First-principles data

Within r²SCAN+U, tetragonal AsCrMnO₆ (space group P4₂nm, tetragonal) is found to have a unit-cell volume (Z = 2) of 169.2 Å³. rhombohedral CaLi₃MnN₃ (space group R3̄, rhombohedral) was studied in r2SCAN meta-GGA, where its unit-cell volume (hexagonal axes) equals 517.4 Å³, its number of formula units Z equals 6 and its volume per atom equals 10.78 Å³. tetragonal Fe₇Pd₉ (space group I4/mmm, tetragonal) was studied in r2SCAN meta-GGA (remark: not the ground state), where its cell volume V equals 450.5 Å³, its number of formula units Z equals 2 and its volume per atom equals 14.08 Å³. Within PET-OMAD-S (machine-learned potential), MgHgZnS3 (space group Cm) is found to have a conventional cell volume of 265.9 Å³ and a number of atoms in the cell of 12. Within EAM (force field), Ti2WNi (space group Fm-3m) is found to have a cell volume V of 252.3 Å³, a number of formula units Z of 4 and a volume per atom of 15.77 Å³. Within r2SCAN meta-GGA, LiCo2Ge (space group Fm-3m) is found to have a unit cell volume of 172.3 Å³, a number of atoms in the cell of 16 and a volume per atom of 10.77 Å³. monoclinic AgCl₆Cu₂Rb₂ (space group C2/m, monoclinic) was studied in r²SCAN+U+rVV10, where its volume of the unit cell equals 565.8 Å³, its number of formula units Z equals 2 and its volume per atom equals 25.72 Å³. TiPt3 (space group Pmmn) was studied in PET-OMat-S (machine-learned potential), where its unit cell volume equals 123.2 Å³, its number of formula units Z equals 2 and its volume per atom equals 15.40 Å³. Within r²SCAN+D4, LaLuPt (space group P4/nmm) is found to have a volume of the unit cell of 158.8 Å³ and a number of atoms in the cell of 6. rhombohedral Ba₂O₉Si₂Zn₃ (space group R3, rhombohedral) was studied in r2SCAN meta-GGA, where its unit cell volume (hexagonal axes, Z = 3) equals 682.6 Å³. CrMnTe2 (space group R3m) was studied in DFT (PBE), where its unit cell volume (hexagonal axes, 12 atoms) equals 374.2 Å³. Within TM, trigonal Au₉LiPd₂ (space group P3̄m1, trigonal) is found to have a cell volume (12 atoms) of 195.7 Å³. CuAlBr4 (space group I-4) was studied in DFT (PBEsol), where its cell volume (Z = 2) equals 343.6 Å³ and its volume per atom equals 28.64 Å³. Mg5Ag4 (space group P63/mcm) was studied in r2SCAN meta-GGA, where its unit cell volume (Z = 2) equals 336.8 Å³. Within r2SCAN meta-GGA, orthorhombic HfN₄Nb₃ (space group Imm2, orthorhombic) is found to have a unit cell volume of 173.7 Å³, a number of atoms in the cell of 16 and a volume per atom of 10.85 Å³. tetragonal La₄Sb₄SeSr (space group I4/mmm, tetragonal) was studied in r2SCAN meta-GGA, where its unit cell volume (20 atoms) equals 693.0 Å³. Within SevenNet-0 (machine-learned potential), orthorhombic La₂O₅Ti is found to have a conventional cell volume (Z = 4) of 503.6 Å³ and a volume per atom of 15.74 Å³. stannite CdCu₂SiTe₄ (space group I4̄2m, tetragonal) was studied in r2SCAN meta-GGA, where its conventional cell volume equals 448.0 Å³, its number of formula units Z equals 2 and its volume per atom equals 28.00 Å³. Within r2SCAN meta-GGA, monoclinic GeMnSnTe₄ (space group Cm, monoclinic) is found to have a conventional cell volume (14 atoms) of 413.4 Å³ and a volume per atom of 29.53 Å³. Within PW91, NiCuAl3 (space group P3m1) is found to have a unit cell volume of 72.50 Å³, a number of formula units Z of 1 and a volume per atom of 14.50 Å³. Hf2PtTe6 (space group P-3m1) was studied in r²SCAN+D3(BJ), where its cell volume (9 atoms) equals 262.3 Å³. Within DFT (PBEsol), AgInSn (space group R3m) is found to have a cell volume (hexagonal axes, 9 atoms) of 202.4 Å³. Within r2SCAN meta-GGA, orthorhombic Co₃Fe₆Ni (space group Amm2, orthorhombic) is found to have a unit cell volume (Z = 2) of 227.9 Å³. Within r2SCAN meta-GGA, cubic Mn₂OsSn (space group F4̄3m, cubic) is found to have a unit cell volume (Z = 4) of 253.3 Å³ and a volume per atom of 15.83 Å³.